DFT results

Crystal & Symmetry & System & Functional & Remark & Result \\
\hline
α-alumina & R$\bar{3}$c, no. 167 & Ga-N pair ($\mathrm{Ga_{Al}}$–$\mathrm{N_{O}}$) & PBE0 & Ga_Al–N_O(+4) may not be converged & transition level above valence band (+4/+3) 0.65 eV \\
GaCd$_2$AgSe$_4$ & I$\bar{4}$2m, no. 121 & - & HSE06 + SOC & - & undoped conductivity over relaxation time (900 K) 0.00095 ×10¹⁸ per Ω m s \\
La3AgZn2 & P4/mmm & (103) surface, ending in La3AgZn2 over La3AgZn2 & r2SCAN meta-GGA & - & surface energy 0.9 J/m2 \\
InAg$_2$SrGe & Imm2, no. 44 & - & r2SCAN meta-GGA & - & absorption of a small sphere in water (400 to 700 nm) 14 μm²/μm³; absorption of a small sphere in water (700 to 1350 nm) 7.3 μm²/μm³ \\
Cu$_2$EuSrS$_2$F$_2$ & P4mm, no. 99 & - & r2SCAN meta-GGA & - & other spins edge below the valence band top 1.55 eV; other spins edge above the conduction band bottom 0.19 eV \\
ZnZrHf$_2$N (011) & Cmcm, no. 63 & - & r2SCAN meta-GGA & - & surface energy 2.0 J/m2 \\
Rh$_2$MnZr & Fm$\bar{3}$m, no. 225 & - & r2SCAN meta-GGA & - & absorption of a small sphere in water (400 to 700 nm) 13 μm²/μm³; absorption of a small sphere in water (700 to 1350 nm) 5.1 μm²/μm³ \\
Ba$_2$MgWO$_6$ (100)/SrBi$_2$Ta$_2$O$_9$ (100) interface & - & - & r²SCAN+rVV10 & - & shortest distance across 2.13 Å; interface dipole -3.80 eV \\
In$_3$Pd$_2$IrMg$_3$ & P$\bar{6}$2m, no. 189 & - & r2SCAN meta-GGA & - & plasma frequency 4.60 eV; rms Fermi velocity 6.43 ×10⁵ m/s; resistivity times mean free path 16.2 ×10⁻¹⁶ Ω m²; lowest plasma frequency 4.37 eV; highest plasma frequency 4.72 eV; resistivity times mean free path along best axis 16.1 ×10⁻¹⁶ Ω m² \\
half-Heusler titanium cobalt antimonide & F$\bar{4}$3m, no. 216 & - & r²SCAN + SOC & The undoped crystal's own electrons and holes change the coefficient by 10 μV/K or more up to 10¹⁸ per cm³ at 900 K, and the second set's often at heavier doping and lower temperature too. Those values hang on the gap, and on giving electrons and holes the same relaxation time. HSE06 gives these bands a gap of 1.40 eV & undoped Seebeck coefficient (600 K) 165 μV/K; undoped Seebeck coefficient (900 K) 78 μV/K \\
Al$_2$MnV$_3$ & P4mm, no. 99 & - & r2SCAN meta-GGA & - & site moments (Mn) 3.14 μB \\
SnZn$_2$Hf & P4/mmm, no. 123 & - & r2SCAN meta-GGA & - & unscreened plasma energy of free electrons 5.94 eV; least unscreened plasma energy over polarisations 5.82 eV; lowest plasmon 14.95 eV; sunlight absorbed by an opaque piece 42 %; daylight through a 10 nm film 17 %; width of hyperbolic range 0.00 eV \\